DFT results

Ca(N2H4)2(BH4)2 (space group C2/m) | r2SCAN+rVV10 shifted to the HSE06 gap | long-wavelength index of refraction 1.61 | high-frequency dielectric constant 2.60 | 589 nm refractive index 1.63 | long-wavelength birefringence 0.043 | birefringence Δn at 589 nm 0.044 | V-number 54
AcAs (space group Fm-3m) | r2SCAN shifted to the HSE06 gap+SOC | long-wavelength index of refraction 3.80 | high-frequency dielectric constant 14.4 | 589 nm refractive index 3.17 | E_onset (direct absorption, α = 1/μm) 0.43 eV | calculated blueshift of the absorption onset from the bandgap 0.15 eV | E_onset (direct absorption, α = 10/μm) 1.13 eV
Tl2HAsO4 (space group P1) | r2SCAN shifted to the HSE06 gap | long-wavelength index of refraction 1.97 | high-frequency dielectric constant 3.86 | 589 nm refractive index 2.03 | long-wavelength birefringence 0.120 | birefringence Δn at 589 nm 0.139 | V-number 20
RbLiBeBr4 (space group P21/m) | r2SCAN+rVV10 shifted to the HSE06 gap | long-wavelength index of refraction 1.76 | high-frequency dielectric constant 3.10 | 589 nm refractive index 1.79 | long-wavelength birefringence 0.008 | birefringence Δn at 589 nm 0.008 | V-number 40
double perovskite Sr2DyRuO6 | r2SCAN shifted to the HSE06 gap | long-wavelength index of refraction 2.21 | high-frequency dielectric constant 4.89 | 589 nm refractive index 2.35 | long-wavelength birefringence 0.022 | birefringence Δn at 589 nm 0.047 | E_onset (direct absorption, α = 1/μm) 2.90 eV
Bi2NiRuO8 (space group Cmmm) | r2SCAN+U shifted to the HSE06 gap | long-wavelength index of refraction 3.26 | high-frequency dielectric constant 10.6 | 589 nm refractive index 2.64 | long-wavelength birefringence 0.868 | birefringence Δn at 589 nm 1.208 | E_onset (direct absorption, α = 1/μm) 1.17 eV
ZrAs2O7 (space group P2_1/c) | r2SCAN shifted to the HSE06 gap | long-wavelength index of refraction 1.69 | high-frequency dielectric constant 2.87 | 589 nm refractive index 1.72 | long-wavelength birefringence 0.022 | birefringence Δn at 589 nm 0.023 | V-number 45
C9H10EuNO12 (space group P-1) | r2SCAN+rVV10 shifted to the HSE06 gap | long-wavelength index of refraction 1.67 | high-frequency dielectric constant 2.79 | 589 nm refractive index 1.71 | long-wavelength birefringence 0.204 | birefringence Δn at 589 nm 0.237 | V-number 17
BaMgHgF6 (space group Imma) | r2SCAN shifted to the HSE06 gap | long-wavelength index of refraction 1.57 | high-frequency dielectric constant 2.48 | 589 nm refractive index 1.59 | long-wavelength birefringence 0.015 | birefringence Δn at 589 nm 0.016 | V-number 52
RbGe2N3 (space group Cmc2_1) | r2SCAN shifted to the HSE06 gap | long-wavelength index of refraction 2.17 | high-frequency dielectric constant 4.73 | 589 nm refractive index 2.24 | long-wavelength birefringence 0.098 | birefringence Δn at 589 nm 0.109 | V-number 23
Rb2CrU3O12 (space group R-3m) | r2SCAN+U shifted to the HSE06 gap | long-wavelength index of refraction 2.13 | high-frequency dielectric constant 4.54 | 589 nm refractive index 2.45 | long-wavelength birefringence 0.046 | birefringence Δn at 589 nm 0.037 | E_onset (direct absorption, α = 1/μm) 2.17 eV
SrRuF6 (space group C2) | r2SCAN shifted to the HSE06 gap | long-wavelength index of refraction 1.56 | high-frequency dielectric constant 2.45 | 589 nm refractive index 1.59 | long-wavelength birefringence 0.028 | birefringence Δn at 589 nm 0.031 | E_onset (direct absorption, α = 1/μm) 2.63 eV
Sr6YAl(BO3)6 (space group R-3) | r2SCAN shifted to the HSE06 gap | long-wavelength index of refraction 1.71 | high-frequency dielectric constant 2.93 | 589 nm refractive index 1.73 | long-wavelength birefringence 0.009 | birefringence Δn at 589 nm 0.009 | V-number 66
KLuTe2 (space group R-3m) | r2SCAN+rVV10 shifted to the HSE06 gap | long-wavelength index of refraction 2.48 | high-frequency dielectric constant 6.15 | 589 nm refractive index 2.72 | long-wavelength birefringence 0.158 | birefringence Δn at 589 nm 0.261 | E_onset (direct absorption, α = 1/μm) 3.19 eV
Gd5Lu3O12 (space group I2_12_12_1) | r2SCAN shifted to the HSE06 gap | long-wavelength index of refraction 1.95 | high-frequency dielectric constant 3.81 | 589 nm refractive index 1.98 | long-wavelength birefringence 0.002 | birefringence Δn at 589 nm 0.002 | V-number 43
LaCoTcO6 (space group P312) | r2SCAN+U shifted to the HSE06 gap | long-wavelength index of refraction 2.49 | high-frequency dielectric constant 6.19 | 589 nm refractive index 2.60 | long-wavelength birefringence 0.172 | birefringence Δn at 589 nm 0.252 | E_onset (direct absorption, α = 1/μm) 1.83 eV
HgAu2Te2 (space group C2/m) | r2SCAN+rVV10 shifted to the HSE06 gap | long-wavelength index of refraction 3.91 | high-frequency dielectric constant 15.3 | 589 nm refractive index 4.40 | long-wavelength birefringence 1.447 | birefringence Δn at 589 nm 0.449 | E_onset (direct absorption, α = 1/μm) 1.01 eV
Cs2KLaF6 (space group P2_1/c) | r2SCAN shifted to the HSE06 gap | long-wavelength index of refraction 1.47 | high-frequency dielectric constant 2.17 | 589 nm refractive index 1.48 | long-wavelength birefringence 0.002 | birefringence Δn at 589 nm 0.002 | V-number 82
HgGeSe (space group Pmn2_1) | r2SCAN+rVV10 shifted to the HSE06 gap | long-wavelength index of refraction 3.73 | high-frequency dielectric constant 13.9 | 589 nm refractive index 5.16 | long-wavelength birefringence 0.345 | birefringence Δn at 589 nm 0.454 | E_onset (direct absorption, α = 1/μm) 1.31 eV
Ba7Bi(BO3)6 (space group R-3) | r2SCAN shifted to the HSE06 gap | long-wavelength index of refraction 1.92 | high-frequency dielectric constant 3.69 | 589 nm refractive index 1.76 | long-wavelength birefringence 0.035